We ran r2SCAN+rVV10 on (Ti₀.₅₈Hf₀.₃₇Ge₀.₀₅)O₂ glass (remark: a learned potential made the glass) and found that its lattice vibrational entropy at 300 K is 2.20 k_B per atom and its zero point energy E_ZP is 72.8 meV/atom. We ran r2SCAN+rVV10 on amorphous Ge27Si22Sb12Se39 (remark: a learned potential made the glass) and found that its lattice vibrational entropy at 300 K is 4.29 k_B per atom and its zero point energy E_ZP is 34.2 meV/atom.